HgCd$_3$S$_2$Se$_2$ (P3m1) ((0001) biaxial strain, ε$_∥$ = +2%, ε$_⊥$ = 0) was studied in MACE-MPA-0 (machine-learned potential), where its energy relative to the unstrained cell equals 6.843 meV/atom and its mean in-plane stress, positive in tension equals 1.848 GPa.
AlBNAs (R3m) ((0001) in-plane biaxial strain of -2%) was studied in PET-OMat-S (machine-learned potential), where its energy relative to the unstrained cell equals 11.91 meV/atom and its mean in-plane stress, positive in tension equals -7.789 GPa.
Within DFT-LDA, face-centered cubic elemental lithium ((110) in-plane biaxial strain of +3.6%) (remark: doubtful) is found to have an energy relative to the unstrained cell of 3.430 meV/atom.
InGaN$_2$ (R$\bar{3}$m) ((0001) in-plane biaxial strain of -1%) was studied in PBE+D3, where its energy relative to the unstrained cell equals 3.218 meV/atom and its mean in-plane stress, positive in tension equals -4.534 GPa.
Within GGA-PBEsol, HgCd$_2$S$_2$Se (P3m1) ((0001) biaxial strain, ε$_∥$ = -2.4%, ε$_⊥$ = 0) is found to have an energy relative to the unstrained cell of 13.68 meV/atom and a mean in-plane stress, positive in tension of -3.499 GPa.
Within PET-OMat-S (machine-learned potential), CrB-type niobium monoboride (Cmcm) ([010], [001] shear strain component = +2.25%) is found to have an energy relative to the unstrained cell of 3.070 meV/atom and a shear stress of 3.798 GPa.
Ga$_4$As$_3$Sb (Cm) ((001) in-plane biaxial strain of +1.5%) was studied in GFN1-xTB (tight binding), where its energy relative to the unstrained cell equals 3.162 meV/atom and its mean in-plane stress, positive in tension equals 1.299 GPa.
Within GGA-PBEsol, zinc blende ZnSe ((001) biaxial strain, ε$_∥$ = +2.4%, ε$_⊥$ = 0) is found to have an energy relative to the unstrained cell of 10.19 meV/atom and a mean in-plane stress, positive in tension of 3.062 GPa.
hexagonal cadmium(II) selenide ((0001) in-plane biaxial strain of -3%) was studied in Stillinger-Weber (force field), where its energy relative to the unstrained cell equals 18.64 meV/atom and its mean in-plane stress, positive in tension equals -3.736 GPa.
Within Stillinger-Weber (force field), CdHg$_3$STe$_3$ (Pmm2) (+2.25% strain applied along the [100] axis) is found to have an energy relative to the unstrained cell of 2.341 meV/atom and a uniaxial stress, positive in tension of 1.070 GPa.
Within GGA-PBEsol, NaTlO$_2$ (R$\bar{3}$m) ((0001) in-plane biaxial strain of -2%) is found to have an energy relative to the unstrained cell of 7.622 meV/atom and a mean in-plane stress, positive in tension of -4.492 GPa.
Within PET-OMat-S+D3(BJ) (machine-learned potential), WMoSi$_4$ (P2) (+3% strain applied along the [100] axis) is found to have an energy relative to the unstrained cell of 12.56 meV/atom and a uniaxial stress, positive in tension of 9.790 GPa.
Within PW91, zinc blende ZnS (F$\bar{4}$3m) (-1.6% strain applied along the [111] axis) is found to have an energy relative to the unstrained cell of 2.048 meV/atom and a uniaxial stress, positive in tension of -1.837 GPa.
VFeP$_2$S$_6$ (C2) ((001) biaxial strain, ε$_∥$ = +2%, ε$_⊥$ = 0) was studied in r2SCAN+rVV10 (remark: doubtful: it includes the strain energy of another functional's geometry), where its energy relative to the unstrained cell equals 12.68 meV/atom.
Within GGA-PBEsol, half-Heusler ScNiSb (F$\bar{4}$3m) ((001) biaxial strain, ε$_∥$ = +2.25%, ε$_⊥$ = 0) is found to have an energy relative to the unstrained cell of 14.84 meV/atom and a mean in-plane stress, positive in tension of 5.598 GPa.
Within PET-OMat-S (machine-learned potential), SnSi$_2$Ge$_3$ (I$\bar{4}$m2) ((001) in-plane biaxial strain of -1.5%) is found to have an energy relative to the unstrained cell of 3.639 meV/atom and a mean in-plane stress, positive in tension of -1.634 GPa.